Calculated properties

Al2ZnCu2Se5 in #8 / PBEsol / unit cell volume: 430.2 Å³ / number of formula units Z: 2 / volume per atom: 21.51 Å³
Sb4Se5S in #8 / PBEsol+D3 / conventional cell volume: 511.4 Å³ / number of formula units Z: 2 / volume per atom: 25.57 Å³
Na3Si17 in #227 / r2SCAN+D4 / cell volume: 3171 Å³ / number of atoms in the cell: 160
YLi3Sb2 in #164 / mBEEF / unit cell volume (6 atoms): 125.3 Å³
Fe5SbAs3 in #44 / PET-OMat-S (machine-learned potential) / cell volume: 262.1 Å³ / number of formula units Z: 2
tetragonal NaBH4 in #137 / B3LYP / cell volume V: 112.9 Å³ / number of atoms in the cell: 12
AlPd4V in #123 / r²SCAN / volume of the conventional unit cell (Z = 1): 86.94 Å³ / volume per atom: 14.49 Å³
Mn2TaHf in #141 / PET-OMat-S (machine-learned potential) / unit cell volume (32 atoms): 479.9 Å³ / volume per atom: 15.00 Å³
1T-HfS2 in #164 / r2SCAN+D4 / cell volume (Z = 1): 68.34 Å³
Y2Ag2Se3S in Cm / PBEsol / unit cell volume: 384.5 Å³ / number of formula units Z: 2
Pd6B in #15 / PBEsol / conventional cell volume (28 atoms): 382.5 Å³
TiNbO4 in I-4m2 / MACE-MPA-0 (machine-learned potential) / unit cell volume: 150.0 Å³ / number of atoms in the cell: 12 / volume per atom: 12.50 Å³